First-principles data

Formula & Symmetry & Functional & Result \\
\hline
Cs₂TeS₃ & P2₁/c, no. 14 & r2SCAN+rVV10 & cell volume V 1741 Å³; number of formula units Z 8 \\
GaAl5N5Sb & P3m1 & DFT (PBEsol) & cell volume V (Z = 1) 153.1 Å³; volume per atom 12.76 Å³ \\
Fe₃Co₄PdB₈ & P1, no. 1 & DFT (PBEsol) & cell volume V (16 atoms) 126.4 Å³ \\
Ag₃TeS & P-1, no. 2 & r2SCAN meta-GGA & cell volume V 229.7 Å³; number of formula units Z 2; volume per atom 22.97 Å³ \\
PbSiAs₂ & I-42d, no. 122 & AM05 & cell volume V 389.3 Å³; number of formula units Z 4 \\
quasi-skutterudite Ce₃Ru₄Sn₁₃ & - & r2SCAN meta-GGA & cell volume V (40 atoms) 932.8 Å³ \\
marcasite FeTe₂ & Pnnm, no. 58 & PET-OMat-S (machine-learned potential) & cell volume V (6 atoms) 127.6 Å³ \\
Ir₄In₄AlB & C2/m, no. 12 & vdW-DF-cx & cell volume V (Z = 2) 337.0 Å³; volume per atom 16.85 Å³ \\
Fe₃CoGa & Cm, no. 8 & r2SCAN meta-GGA & cell volume V (20 atoms) 239.2 Å³; volume per atom 11.96 Å³ \\
GeSb₂Te₄ & R3m, no. 160 & optB88-vdW & cell volume V (hexagonal axes) 674.0 Å³; number of formula units Z 3; volume per atom 32.10 Å³ \\
Sc2BiS & R-3m & r2SCAN meta-GGA & cell volume V (hexagonal axes, Z = 3) 263.3 Å³ \\
BaTi₂SnO₆ & R3m, no. 160 & r2SCANh & cell volume V (hexagonal axes, Z = 3) 383.1 Å³ \\
Zr₂NiCu & P2₁/m, no. 11 & DFT (PBEsol) & cell volume V 132.7 Å³; number of formula units Z 2; volume per atom 16.58 Å³ \\
chalcopyrite ZnGeP₂ & I-42d, no. 122 & r2SCAN meta-GGA & cell volume V (Z = 4) 318.2 Å³ \\
Ba₂(AsO₄)F & Pbcm, no. 57 & r2SCAN+rVV10 & cell volume V 562.6 Å³; number of formula units Z 4 \\
cuprite Cu₂O & - & MACE-MPA-0 (machine-learned potential) & cell volume V (Z = 2) 79.05 Å³ \\
K₂SrSi₂O₆ & C2/m, no. 12 & r2SCAN meta-GGA & cell volume V 723.8 Å³; number of atoms in the cell 44 \\
Ta2Nb2Pt5 & Immm & r2SCAN meta-GGA & cell volume V 293.6 Å³; number of atoms in the cell 18 \\
C2H6ISb & Pbca & optB88-vdW & cell volume V (80 atoms) 1201 Å³ \\
InThTe & P4/nmm, no. 129 & r2SCAN+rVV10 & cell volume V 176.2 Å³; number of formula units Z 2; volume per atom 29.37 Å³ \\
langasite-type La₃Ga₅SnO₁₄ & - & r2SCAN meta-GGA & cell volume V (23 atoms) 306.8 Å³ \\
rocksalt HfN & - & DFT-LDA & cell volume V (Z = 4) 89.03 Å³ \\
FeVO₂(OH)₂ & Fdd2, no. 43 & r2SCAN+U & cell volume V 528.0 Å³; number of formula units Z 8; volume per atom 8.250 Å³ \\
Nb₂Cu & I4/mcm, no. 140 & SevenNet-0 (machine-learned potential) & cell volume V 194.4 Å³; number of formula units Z 4 \\
BeZn2Se2Te & P3m1 & PET-OMAD-S (machine-learned potential) & cell volume V (Z = 1) 133.6 Å³; volume per atom 22.26 Å³ \\
Zr₂Mo₃Fe & P6₃/mmc, no. 194 & r2SCAN meta-GGA & cell volume V 209.6 Å³; number of atoms in the cell 12 \\
beta-DyAl₃ & R-3m, no. 166 & r2SCAN meta-GGA & cell volume V (hexagonal axes) 1143 Å³; number of atoms in the cell 60 \\
Ta₂AlC MAX phase & - & DFT (PBE) & cell volume V 115.7 Å³; number of atoms in the cell 8 \\
Be₂GeSiN₄ & I-4, no. 82 & r2SCAN meta-GGA & cell volume V 140.0 Å³; number of formula units Z 2; volume per atom 8.750 Å³ \\
EuPdSb & Pnma & r2SCAN meta-GGA & cell volume V 285.2 Å³; number of atoms in the cell 12; volume per atom 23.77 Å³ \\
Mg2CdS3 & Cmc21 & r2SCAN meta-GGA & cell volume V (24 atoms) 564.7 Å³ \\
CsI3 & R-3m & HSE06 hybrid DFT & cell volume V (hexagonal axes) 607.0 Å³; number of atoms in the cell 12; volume per atom 50.58 Å³ \\